First-principles data

Calculations on tetragonal Ag$_4$SF$_2$ in I4/mmm with rev-vdW-DF2 yield a cell volume per atom of 19.1 Å3/atom. Calculations on monoclinic PdPt$_2$Zn in P2$_1$/m with DFT (r2SCAN) yield a cell volume per atom of 14.7 Å3/atom. Calculations on orthorhombic Y$_4$O$_4$S$_3$ in Amm2 with hybrid DFT (HSE06) yield a cell volume per atom of 16.8 Å3/atom. With r2SCAN+rVV10, we obtain for rhombohedral Y$_8$BTe$_4$Se$_3$ in R$\bar{3}$m a cell volume per atom of 25.9 Å3/atom. With DFT (r2SCAN), we obtain for orthorhombic Ti$_6$AlC$_4$ in Cmcm a cell volume per atom of 12.1 Å3/atom. With PBEsol+D3(BJ), we obtain for trigonal InAl$_5$As$_3$P$_3$ in P3m1 (6 GPa) a cell volume per atom of 20.5 Å3/atom. Calculations on monoclinic Zn$_2$SiGeP$_4$ in Pc (superlattice, 2/2 stacking) with DFT (r2SCAN) yield a cell volume per atom of 19.6 Å3/atom. With vdW-DF3-opt1, we obtain for trigonal RbPbSbBr$_6$ in P312 a cell volume per atom of 38.1 Å3/atom. Calculations on monoclinic AgCd$_2$AlSe$_4$ in Cm with DFT (PBEsol) yield a cell volume per atom of 26.1 Å3/atom. With DFT (r2SCAN), we obtain for monoclinic Sr$_2$Au$_2$Ga$_3$ in C2/m a cell volume per atom of 24.6 Å3/atom. With r2SCAN+rVV10, we obtain for Ba2PtP3 in P21/c a cell volume per atom of 24.9 Å3/atom. With DFT (PBEsol), we obtain for hexagonal cesium dichlorobromide (CsBrCl$_2$) in P6$_3$/mmc a cell volume per atom of 49.3 Å3/atom.